First-principles data

| Crystal | Space group | Case | measured | Method | Remark | Result |
|---|---|---|---|---|---|---|
| Y$_{2}$FeAgC | #123 | - | - | r2SCAN meta-GGA | - | elastic shear modulus 55.5 GPa; elastic modulus 140 GPa; negative ratio of transverse to axial strain 0.26; crystallographic density D$_{x}$ 6.26 g/cm³; bulk modulus under hydrostatic loading 98.3 GPa; Ranganathan–Ostoja-Starzewski anisotropy index 0.92 |
| PdCu$_{3}$(111) grown on Cu$_{2}$HgSiTe$_{4}$(001) | - | - | - | r²SCAN+rVV10 | - | smallest cross-interface atomic separation 2.37 Å; interface dipole potential 0.84 eV |
| TiTa$_{2}$P | #63 | - | - | r2SCAN meta-GGA | - | ΔH$_{f}$ -0.73 eV/atom |
| LiSr$_{2}$Nb$_{3}$O$_{10}$ | #5 | - | - | r2SCAN meta-GGA | - | energy above the hull (EAH) 38 meV per atom; cohesive energy 6.35 eV/atom; crystallographic density D$_{x}$ 4.82 g/cm³ |
| InGa$_{3}$N$_{4}$ | #215 | point defect H$_{i}$, defect formation energy minimized over growth conditions | - | r²SCAN with HSE06 band edges | - | defect formation energy E^f for a mid-gap Fermi level 0.77 eV |
| PbAs$_{2}$O$_{6}$(0001) surface | #162 | - | - | r2SCAN meta-GGA | - | surface ionization potential 5.63 eV |
| SrIn$_{5}$Ga | #123 | - | - | r2SCAN meta-GGA | - | ε″ (interband, 0.5 eV) 116; ε″ (interband, 0.75 eV) 65; ε″ (interband, 1 eV) 45; ε″ (interband, 1.25 eV) 39; ε″ (interband, 1.5 eV) 30; ε″ (interband, 2 eV) 23 |
| Y$_{4}$Cu$_{2}$Cd$_{3}$ | #10 | - | - | r2SCAN meta-GGA | - | bulk modulus 62 GPa |
| Cs$_{3}$As$_{2}$Cl$_{9}$ | #164 | - | - | r²SCAN+rVV10 | - | EFG tensor eigenvalue V$_{zz}$ for As -4.43 ×10²¹ V/m²; EFG asymmetry parameter η at the As site 0.00; unsigned quadrupole coupling constant (QCC) of As 33.3 MHz; position of the highest-frequency peak in the arsenic NQR spectrum 16.7 MHz |
| K$_{2}$AgTaSe$_{4}$ | #70 | - | - | r²SCAN+rVV10 | - | occupied Se 4p band center relative to the valence band maximum -2.02 eV |
| Ti$_{3}$VC$_{4}$ | #65 | - | - | r2SCAN meta-GGA | - | C11 549 GPa; C12 134 GPa; C13 148 GPa; C22 573 GPa; C23 134 GPa; C33 549 GPa |
| HfFe$_{3}$Zn$_{9}$ | #12 | - | - | r2SCAN meta-GGA | - | Fermi-level DOS including spin-orbit effects 0.39 per eV per atom; E$_{coh}$ with spin-orbit coupling 2.58 eV/atom |
| Ba$_{3}$YB$_{24}$ | #123 | - | - | r2SCAN meta-GGA | - | ratio of absorption cross-section to particle volume for a small sphere suspended in water at wavelengths of 400 to 700 nm 4.5 μm²/μm³; ratio of absorption cross-section to particle volume for a small sphere suspended in water at wavelengths of 700 to 1350 nm 10 μm²/μm³ |
| PbO | #186 | nanosheet, layer count 2 | - | r²SCAN+rVV10 | - | cleaving energy 0.32 J m⁻² |
| Ca$_{2}$N$_{2}$Br | #15 | - | - | r2SCAN meta-GGA | - | Ca 3d partial density of states at the Fermi level per eV per Ca atom 0.16; N 2p partial density of states at the Fermi level per eV per N atom 0.47; Br 4p partial density of states at the Fermi level per eV per Br atom 0.014 |
| Np$_{2}$Be$_{4}$AlSi$_{3}$ | #115 | - | - | r2SCAN meta-GGA | - | EFG tensor eigenvalue V$_{zz}$ for Al -3.59 ×10²¹ V/m²; EFG asymmetry parameter η at the Al site 0.00; unsigned quadrupole coupling constant (QCC) of Al 12.7 MHz; position of the highest-frequency peak in the aluminum NQR spectrum 3.82 MHz |
| Hf$_{3}$ZrO$_{8}$ | #6 | - | - | r2SCAN meta-GGA | - | crystallographic density D$_{x}$ 10.59 g/cm³; mean NN distance 2.131 Å; lattice parameter along the a axis 5.533 Å; lattice parameter b 3.313 Å; unit cell dimension c 6.455 Å; conventional unit cell angle β 90.19 ° |
| BaSrCa$_{14}$ | #38 | - | - | r2SCAN meta-GGA | - | magnetization 0.029 T; spin polarization at the Fermi level 2 % |
| GaPSe$_{2}$S$_{2}$ | #16 | - | - | r²SCAN+rVV10 | - | S 3p PDOS per atom integrated over occupied states 4.5; occupied S 3p band center relative to the valence band maximum -3.11 eV |
| CaAu$_{2}$ZnGa | #119 | - | - | r2SCAN meta-GGA | - | ratio of absorption cross-section to particle volume for a small sphere suspended in water at wavelengths of 400 to 700 nm 26 μm²/μm³; ratio of absorption cross-section to particle volume for a small sphere suspended in water at wavelengths of 700 to 1350 nm 3.8 μm²/μm³ |
| Sr$_{2}$Au$_{3}$Al$_{4}$As | #115 | - | - | DFT (PBEsol) | - | volume 20.9 Å3/atom |
| La$_{2}$TiPt$_{4}$Ga$_{3}$ | #115 | - | - | r2SCAN meta-GGA | - | La 5d PDOS per atom integrated over occupied states 2.1; centre of gravity of the occupied La 5d states with respect to the Fermi energy -2.55 eV; La 4f PDOS per atom integrated over occupied states 0.2; centre of gravity of the occupied La 4f states with respect to the Fermi energy -2.08 eV; Ti 3d PDOS per atom integrated over occupied states 2.8; centre of gravity of the occupied Ti 3d states with respect to the Fermi energy -1.91 eV |
| Ti$_{2}$VCl$_{6}$ | #12 | - | - | r²SCAN+U+rVV10 | - | hole density-of-states effective mass 14 m_0; valence-band effective DOS at 300 K 1.3e+21 cm^-3; spacing between the uppermost valence band and the next one of like spin 0.00 eV |
| ScFeCo | #74 | - | - | r2SCAN meta-GGA | - | max. atomic moment 2.65 Bohr magnetons; magnetization 0.84 T; magnitude of the spin polarisation of the Fermi-level density of states 32 %; magnetic energy difference ΔE = E$_{other}$ − E$_{FM}$ (lowest-energy other order) 165 meV per magnetic atom |
| rocksalt BaSe(100) surface | #225 | outermost layer BaSe, subsurface BaSe, from the bulk band edges | BaSe (cubic, Fm-3m): surface electron affinity 0.95 eV (298 K) | HSE06 hybrid DFT | - | surface electron affinity (EA) 2.09 eV |
| ThHf2Fe9 | R-3m | double counting: fixed, kelvin: 600 | - | r²SCAN+DMFT at 600 K with a fixed double counting | - | minimum of the magnetic-ion character at the VBM and at the CBM (DMFT, 0 if gapless or if the gap is set by a wide band) 0.00 % |
| ZnAu$_{2}$F$_{8}$ | #14 | - | - | r2SCAN meta-GGA | - | pressure shift rate of the highest-frequency vibrational mode 3.5 cm-1/GPa; Grüneisen constant of the highest-frequency vibration 0.13; smallest Gruneisen parameter of phonon modes at 50 cm-1 and above -0.2; bulk modulus (K) 24 GPa |
| InGa2NpI6 | R3 | - | - | r²SCAN+U | - | magnetization 0.11 T |
| ZnTa$_{2}$N$_{4}$ | #227 | - | - | r²SCAN shifted to the HSE06 gap | - | zero-frequency electronic refractive index 3.15; high-frequency dielectric constant ε$_{∞}$ 9.90; index of refraction at 589 nm 3.66; energy at which direct absorption first reaches 1 per micrometre 1.16 eV; calculated absorption threshold measured from the band-gap energy 0.03 eV; energy at which direct absorption first reaches 10 per micrometre 2.26 eV |
| 2H-WTe2 | P63/mmc | electrons | - | PBEsol on HSE06 bands + SOC | Along at least one direction, the mobility isn't converged | 300 K effective density of states of the band 5.0 ×10¹⁹ per cm³; modelled thermoelectric power at 1 × 10¹⁸ carriers/cm³ and 300 K -480 uV/K; modeled maximum power factor at 300 K 24 μW/(cm K²); high-frequency dielectric constant ε$_{∞}$ 13.9; total dielectric constant (electronic + ionic) 14.7; highest phonon energy ħω_max 30 meV |
| Hf$_{3}$GeAs$_{2}$ | #71 | - | - | r2SCAN meta-GGA | - | Fermi-level DOS including spin-orbit effects 0.40 per eV per atom |
| Ce$_{4}$Rh$_{4}$Si$_{3}$ | #15 | - | - | r2SCAN meta-GGA | - | minimum Rh–Si interatomic distance 2.42 Å; minimum Ce–Rh interatomic distance 2.79 Å |